Computed values

Au3In2Sn [Immm] by DFT-r2SCAN -> nearest neighbours (Au–In) 2.84 Å, nearest neighbours (Au–Sn) 2.84 Å
Hf3Zr3FeGa2 [No. 189] by DFT-r2SCAN -> nearest neighbours (Hf–Fe) 2.56 Å, nearest neighbours (Zr–Ga) 2.91 Å
Rb2NaScCl6 [No. 225] by r2SCAN+rVV10 -> nearest neighbours (Sc–Cl) 2.47 Å, nearest neighbours (Na–Cl) 2.67 Å, nearest neighbours (Rb–Cl) 3.63 Å
Ca2Pt4InSb3 [No. 115] by DFT-r2SCAN -> nearest neighbours (Pt–Sb) 2.58 Å, nearest neighbours (Pt–In) 2.69 Å, nearest neighbours (Ca–Sb) 3.40 Å
Mg3Ga2S6 [No. 146] by DFT-r2SCAN -> nearest neighbours (Ga–S) 2.29 Å, nearest neighbours (Mg–S) 2.34 Å
HfZr2Ga [No. 123] by DFT-r2SCAN -> nearest neighbours (Hf–Zr) 3.06 Å, nearest neighbours (Zr–Ga) 3.06 Å
Ca2Rh5AlSi2 [No. 127] by DFT-r2SCAN -> nearest neighbours (Rh–Si) 2.36 Å, nearest neighbours (Rh–Al) 2.68 Å, nearest neighbours (Ca–Si) 2.81 Å
C2H7AsO2 [No. 15] by r2SCAN+rVV10 -> nearest neighbours (H–O) 1.03 Å, nearest neighbours (C–H) 1.09 Å, nearest neighbours (As–O) 1.67 Å
RbPrSiTe4 [P21/m] by r2SCAN+rVV10 -> nearest neighbours (Si–Te) 2.48 Å, nearest neighbours (Pr–Te) 3.21 Å, nearest neighbours (Rb–Te) 3.61 Å
Sr4Al3Si [No. 25] by DFT-r2SCAN -> nearest neighbours (Al–Al) 2.62 Å, nearest neighbours (Al–Si) 2.63 Å, nearest neighbours (Sr–Al) 3.37 Å
V2Ni4Pt3 [No. 2] by DFT-r2SCAN -> nearest neighbours (Ni–Ni) 2.51 Å, nearest neighbours (V–Pt) 2.52 Å, nearest neighbours (Ni–Pt) 2.58 Å
Ba3In2O5Cl2 [I4/mmm] by DFT-r2SCAN -> nearest neighbours (In–O) 2.07 Å, nearest neighbours (Ba–O) 2.72 Å, nearest neighbours (In–Cl) 3.08 Å